First-principles data

PBEsol predicts that rhombohedral Sr2Zr7O16 (R-3, #148) has a volume of the conventional unit cell (hexagonal axes) of 944.7 Å³ and a number of atoms in the cell of 75.
PET-MAD-S 1.6 (machine-learned potential) gives LiCN (Pnma) a volume of the unit cell (12 atoms) of 211.4 Å³.
HSE06 predicts that cubic CrAl (Fd-3m, #227) has a cell volume V (16 atoms) of 235.9 Å³.
HSE06 predicts that rhombohedral ZrHfC2 (R3m, #160) has a volume of the unit cell (hexagonal axes) of 387.0 Å³ and a number of formula units Z of 6.
GFN1-xTB (tight binding) gives rhombohedral Sn2Si2CGe3 (R3m, #160) a volume of the conventional unit cell (hexagonal axes) of 525.7 Å³ and a number of formula units Z of 3.
SevenNet-l3i5 (machine-learned potential) gives tetragonal Ru2Co3Ni3 (P-4m2, #115) a unit cell volume (Z = 1) of 91.54 Å³.
r2SCAN+U gives LiFeHP2O7 (P-1) a volume of the conventional unit cell (Z = 2) of 252.0 Å³.
r2SCAN predicts that Sr2TaNO3 (Cmcm) has a unit cell volume of 413.1 Å³ and a number of atoms in the cell of 28.
MACE-MPA-0 (machine-learned potential) predicts that tetragonal GaAl4P2As3 (I-4m2, #119) has a unit cell volume of 446.4 Å³, a number of formula units Z of 2 and a volume per atom of 22.32 Å³.
EAM (force field) predicts that NiPd3 (P4/nmm) has a unit cell volume of 111.1 Å³ and a number of formula units Z of 2.
r2SCAN gives tetragonal Ti2NbSe (P4/nmm, #129) a unit-cell volume (Z = 2) of 149.5 Å³.
r2SCAN+rVV10 gives rhombohedral CaPb3Te4 (R-3m, #166) a unit cell volume (hexagonal axes) of 811.0 Å³ and a number of atoms in the cell of 24.
r2SCAN predicts that Pt7Ni2 (P-31m) has a cell volume V of 131.0 Å³ and a number of atoms in the cell of 9.
PBEsol gives ScTiCo8Au2 (P-4m2) a unit cell volume of 151.1 Å³ and a number of atoms in the cell of 12.
r2SCAN predicts that Ca2Pd15Ag2 (R-3m) has a unit-cell volume (hexagonal axes) of 973.0 Å³ and a number of atoms in the cell of 57.
r2SCAN predicts that tetragonal SmMn2Ga2 (I4/mmm, #139) (remark: not the ground state) has a conventional cell volume of 201.6 Å³ and a number of atoms in the cell of 10.
Stillinger-Weber (force field) predicts that tetragonal HgCd4S5 (I-4, #82) has a cell volume of 497.9 Å³, a number of formula units Z of 2 and a volume per atom of 24.89 Å³.
r2SCAN gives monoclinic Li2PbO3 (C2/m, #12) a volume of the conventional unit cell of 259.9 Å³ and a number of atoms in the cell of 24.
r2SCAN gives tetragonal BeS (P42/mnm, #136) a unit-cell volume (Z = 4) of 121.0 Å³ and a volume per atom of 15.13 Å³.
PBE predicts that orthorhombic Dy2FeSbAs (Cmcm, #63) has a unit-cell volume (Z = 4) of 449.8 Å³.
PBE gives Hf3VN4 (Pm-3m) (remark: doubtful) a volume of the unit cell of 89.53 Å³ and a number of atoms in the cell of 8.
SevenNet-l3i5 (machine-learned potential) gives orthorhombic IrNi6Cu5 (Immm, #71) a volume of the conventional unit cell (Z = 2) of 276.1 Å³ and a volume per atom of 11.51 Å³.
PET-OMat-S (machine-learned potential) gives Na3ReH6 (Fm-3m) a unit cell volume of 482.1 Å³ and a number of formula units Z of 4.
rev-vdW-DF2 gives orthorhombic InNbF8 (Amm2, #38) a conventional cell volume (20 atoms) of 254.9 Å³.